triclinic Ti2Ta3W (P-1, no. 2)
functional: r2SCAN
hull distance: 35 meV atom⁻¹
cohesive energy: 6.87 eV/atom
density of states at the Fermi level: 1.15 per eV per atom
bare electronic specific heat coefficient γ: 16.20 mJ/(mol K²)
ρ_calc: 13.15 g/cm3
E_form (SOC): -0.004 eV/atom

orthorhombic Ba6Au2P (Pnnm, no. 58)
functional: r2SCAN
hull distance: 41 meV atom⁻¹
cohesive energy: 3.18 eV/atom
density of states at the Fermi level: 0.82 per eV per atom
bare electronic specific heat coefficient γ: 17.37 mJ/(mol K²)
ρ_calc: 4.70 g/cm3
E_form (SOC): -0.681 eV/atom

tetragonal Ti2Pd9Zn (P4/mmm, no. 123)
functional: r2SCAN
hull distance: 3 meV atom⁻¹
cohesive energy: 4.55 eV/atom
density of states at the Fermi level: 0.57 per eV per atom
bare electronic specific heat coefficient γ: 16.1 mJ/(mol K²)
ρ_calc: 10.53 g/cm3

Ti2Co2Pd (P4/mbm)
functional: r2SCAN
hull distance: 126 meV atom⁻¹
cohesive energy: 4.91 eV/atom
density of states at the Fermi level: 0.52 per eV per atom
bare electronic specific heat coefficient γ: 6.15 mJ/(mol K²)
ρ_calc: 7.84 g/cm3

tetragonal La2Ir4AuSb3 (P-4m2, no. 115)
functional: r2SCAN
hull distance: 64 meV atom⁻¹
cohesive energy: 5.40 eV/atom
density of states at the Fermi level: 0.31 per eV per atom
bare electronic specific heat coefficient γ: 7.4 mJ/(mol K²)
ρ_calc: 12.49 g/cm3
E_form (SOC): -0.645 eV/atom

monoclinic Sc8Zr4In (C2/m, no. 12)
functional: r2SCAN
hull distance: 90 meV atom⁻¹
cohesive energy: 4.45 eV/atom
density of states at the Fermi level: 1.14 per eV per atom
bare electronic specific heat coefficient γ: 35.1 mJ/(mol K²)
ρ_calc: 4.50 g/cm3

orthorhombic Au2Zn3 (Cmcm, no. 63)
functional: r2SCAN
hull distance: 0.0 meV atom⁻¹
cohesive energy: 2.46 eV/atom
density of states at the Fermi level: 0.22 per eV per atom
bare electronic specific heat coefficient γ: 2.65 mJ/(mol K²)
ρ_calc: 12.79 g/cm3
E_form (SOC): -0.223 eV/atom

orthorhombic ScPtIn (Pnma, no. 62)
functional: r2SCAN
hull distance: 36 meV atom⁻¹
cohesive energy: 5.03 eV/atom
density of states at the Fermi level: 0.50 per eV per atom
bare electronic specific heat coefficient γ: 3.51 mJ/(mol K²)
ρ_calc: 9.94 g/cm3
E_form (SOC): -0.981 eV/atom

rhombohedral CuAg7 (R-3m, no. 166)
functional: r2SCAN
hull distance: 43 meV atom⁻¹
cohesive energy: 2.95 eV/atom
density of states at the Fermi level: 0.26 per eV per atom
bare electronic specific heat coefficient γ: 4.88 mJ/(mol K²)
ρ_calc: 10.24 g/cm3

TaNi4Ag (F-43m)
functional: r2SCAN
hull distance: 99 meV atom⁻¹
cohesive energy: 5.03 eV/atom
density of states at the Fermi level: 0.64 per eV per atom
bare electronic specific heat coefficient γ: 9.00 mJ/(mol K²)
ρ_calc: 11.73 g/cm3
E_form (SOC): -0.129 eV/atom

monoclinic AsTeO5 (C2/c, no. 15)
functional: r2SCAN
hull distance: 85 meV atom⁻¹
cohesive energy: 3.79 eV/atom
density of states at the Fermi level: 0.06 per eV per atom
bare electronic specific heat coefficient γ: 1.05 mJ/(mol K²)
ρ_calc: 4.60 g/cm3
E_form (SOC): -1.011 eV/atom

rhombohedral Mo2AlC (R3m, no. 160)
functional: r2SCAN
hull distance: 77 meV atom⁻¹
cohesive energy: 5.78 eV/atom
density of states at the Fermi level: 0.45 per eV per atom
bare electronic specific heat coefficient γ: 4.28 mJ/(mol K²)
ρ_calc: 7.25 g/cm3